1. SrPd (Cmcm): DFT-PBE volume of the unit cell 222.7 Å³, number of atoms in the cell 8